DFT results

When the Al1 Ir2 Zn1(110) surface (Fm-3m, no. 225) (thickness t = 10.6 Å) is calculated with optB88-vdW (remark: doubtful: it includes the strain energy of another functional's geometry), the surface energy γ is 2.30 J m⁻².
We ran DFT (PBEsol) on the Fe3 Mn2 Ni3 Pt2(110) surface (P4mm, no. 99) (thickness t = 7.3 Å) (remark: not the ground state) and found that its density of states within about 0.2 eV of the Fermi energy is 0.988 states/eV per atom, its DOS spin polarization near EF is -41.79 % and its largest on-site spin moment is 4.134 μB.
We ran DFT (r2SCAN) on Au1 Cu2 Mg1 (Pmmn, no. 59) and found that its elastic constant C11 is 207 GPa, its elastic constant C12 is 79.1 GPa, its elastic constant C13 is 74.0 GPa, its elastic constant C22 is 175 GPa, its elastic constant C23 is 97.5 GPa and its elastic constant C33 is 166 GPa.
We ran PET-OMat-S (machine-learned potential) on Bi1 In2 Lu1 Te4 (P2/m, no. 10) (remark: without LO-TO splitting) and found that its highest phonon wavenumber at q = 0 (without LO–TO splitting) is 123 cm⁻¹.
When N on O's site next to Sc on Hf's site in monoclinic HfO2 (P21/c) is calculated with hybrid DFT (HSE06) (remark: N_O–Sc_Hf(+4) has rearranged away from the named sites), the total magnetic moment in charge state +4 is 0 μB.
We ran r²SCAN+U+rVV10 on I6 Mn2 Pb1 (C2/m, no. 12) and found that its intralayer electron effective mass is 0.97 m_0, its electron effective mass mn* (density of states) is 2.1 m_0, its effective conduction band density of states (300 K) is 7.7e+19 cm⁻³, its energy separation to the next conduction band of the same spin is 0.00 eV, its effective mass of a hole (m*h) is 1.2 m_0 and its hole effective mass parallel to the layers is 1.3 m_0.
We ran DFT (r2SCAN) on the cadmium polonide(301) surface (Pnnm, no. 58) and found that its surface energy γ is 0.17 J m⁻².
When Ag_{Zn} in IGZO (R3m, no. 160) is calculated with hybrid DFT (HSE06), the zero-phonon transition energy for electron capture by the q = +1 defect is 2.05 eV, the relaxation energy for electron capture in charge state +1 is 0.95 eV, the ⟨ħω⟩ (e⁻ capture, initial q = +1) is 68 meV, the lower bound on the HR factor for electron capture at charge +1 is 13.9, the classical ΔEb for nonradiative electron capture at charge +1 is 0.32 eV and the photoluminescence peak energy for radiative recombination of a conduction-band electron with the defect in charge state +1 is 1.10 eV.